DFT results

| Formula | Symmetry | Case | Functional | Remark | Result |
|---|---|---|---|---|---|
| CuGeF$_5$ | #71 | - | r2SCAN | - | net magnetic moment 0.00 μB per atom |
| barium platinum antimonide (BaPtSb) | #194 | - | r2SCAN+rVV10 | - | reflectance (450 nm) 39 %; reflectance (550 nm) 47 %; reflectance (633 nm) 52 %; reflectance (650 nm) 54 % |
| Ti-Fe-Al compound Ti$_2$FeAl$_2$ | #141 | - | r2SCAN + SOC | - | orbital moments (spins along c, Ti) -0.004 μB; orbital moments (spins along a, Ti) -0.004 μB |
| tetragonal strontium tungstate | - | niobium replacing tungsten (Nb$_{\mathrm{W}}$) | r2SCAN with HSE06 band edges | further charges may be stable | transition level above valence band (0/-1) 1.78 eV; transition level below conduction band (0/-1) 4.27 eV |